C₆H₁₆N₆NiS₂ (P1̄, no. 2); r2SCAN+rVV10; energy above hull 196 meV/atom; cohesive energy 4.09 eV/atom; density 1.74 g/cm³
C₁₈H₃₂MnN₂O₈P₂ (P1̄, no. 2); r2SCAN+rVV10; mean Bader charge (N) -1.35 e; mean Bader charge (H) 0.15 e; mean Bader charge (Mn) 1.58 e; mean Bader charge (C) 0.05 e; mean Bader charge (P) 3.61 e; mean Bader charge (O) -1.46 e
Ba6Pt2P (C2/m); r2SCAN+rVV10; interband ε2 (3 eV) 4.6; interband ε2 (5 eV) 4.7
CuAl2AsSe2 (I-4m2); DFT-r2SCAN; bulk over shear modulus 2.11; longitudinal sound speed 5.21 km/s; transverse sound speed 2.81 km/s; mean sound speed 3.13 km/s; Debye temperature 333 K; minimum lattice thermal conductivity 0.77 W/(m K)
tetragonal Sn(100)/zinc-blende ZnTe(110); r2SCAN+rVV10 (remark: this method failed a lab check: work of separation); work of separation 0.35 J/m²
germanium(IV) sulfide (P4₂/nmc, no. 137), point defect P_S; r2SCAN+rVV10 with HSE06 band edges; zero phonon line (hole capture at charge -1) 1.65 eV; relaxation energy (hole capture at charge -1) 0.40 eV; mean phonon energy (hole capture at charge -1) 32 meV; lower bound on the Huang Rhys factor (hole capture at charge -1) 12.6; classical barrier to nonradiative capture (hole capture at charge -1) 0.96 eV; emission peak if radiative (hole capture at charge -1) 1.24 eV
C₁₄H₁₀Br₂CoN₂S₂ (P2/c, no. 13); r2SCAN+rVV10; net moment 0.00 μB per atom
Bi4V2O11 (P-1); GW (G₀W₀@r2SCAN); calculated band gap 3.72 eV
non-crystalline Ge₁₀Se₅₇S₃₃; r2SCAN+rVV10 (remark: a learned potential made the glass; this method failed its lab check; its conductivities tend to be low); Allen-Feldman thermal conductivity at 300 K 0.127 W/(m K); thermal diffusivity at 300 K 0.0976 mm²/s
Fm-3m BaO(100) on C2/c ZrMo2O8(001); r2SCAN+rVV10; work of separation 0.95 J/m²; shortest distance across 1.79 Å; interface dipole -2.00 eV
MgCoSb (P4/nmm, no. 129); DFT-r2SCAN; electrons per atom (filled shells, Co 3d) 8.1; band centre from the Fermi level (filled shells, Co 3d) -1.62 eV; electrons per atom (filled shells, Sb 5s) 1.7; band centre from the Fermi level (filled shells, Sb 5s) -10.09 eV; electrons per atom (filled shells, Sb 5p) 4.2; band centre from the Fermi level (filled shells, Sb 5p) -3.66 eV
uranyl selenite (P2₁/m, no. 11); r2SCAN+rVV10; bulk modulus 35 GPa
Y₄Pd₁₅Sb (P4/mmm, no. 123); DFT-r2SCAN; resistivity times mean free path along worst axis 35.5 ×10⁻¹⁶ Ω m²
hR24-WB3 (R-3m); DFT-r2SCAN; absorption of a small sphere in water (400 to 700 nm) 7.1 μm²/μm³; absorption of a small sphere in water (700 to 1350 nm) 5.9 μm²/μm³
LaThN₂I (P2₁/m, no. 11), pressure: 1 GPa; DFT-HSE06; calculated band gap 2.99 eV
Sr₂AuZn₄Al₃ (P4̄m2, no. 115), point defect V_Al⁰ (4-fold site), supercell size: 40 atoms; SG4; density of states within about 0.4 eV of the Fermi level 0.458 states/eV per atom
Ba₃SeTe₂ (Immm, no. 71); DFT-PBEsol; static permittivity 13.9
CoIrPt8 (P4/m); DFT-r2SCAN; energy of formation -0.03 eV per atom
TbAl₄ (Imma, no. 74), (100) face, top layer TbAl₄, then TbAl₄; DFT-r2SCAN; tensile surface stress averaged over directions 1.5 N/m
NaLiU₂S₅ (I4/m, no. 87); r2SCAN shifted to the HSE06 gap; calculated onset above band gap 0.11 eV; onset of direct absorption at 10 per μm 2.18 eV; direct absorption at 589 nm 4.8 per μm; efficiency of an ideal solar cell 0.5 μm thick by direct absorption 22.5 %
Al₂Ge₅O₁₃ (P2/m, no. 10); r2SCAN+rVV10; volume 9.4 Å³ per atom
Cd4HgS4Te (Imm2), +2% biaxial strain in the (001) plane, other dimensions held; DFT-HSE06; lowest optical phonon at the zone centre (negative if imaginary) 31.28 cm⁻¹
IrSbS (Pca2₁, no. 29); DFT-HSE06; calculated least direct gap 2.34 eV
CsKSiSeS₂ (C2/m, no. 12); r2SCAN+rVV10; vibrational free energy (50 K) 33 meV/atom; vibrational free energy (100 K) 27 meV/atom; vibrational free energy (200 K) 3 meV/atom; vibrational free energy (298 K) -31 meV/atom; vibrational free energy (600 K) -177 meV/atom; vibrational free energy (1000 K) -430 meV/atom